{"compound": "hexagonal Y3O", "space_group": "P6322, #182", "method": "HSE06 hybrid DFT", "unit cell volume (8 atoms) [Å³]": 188.4}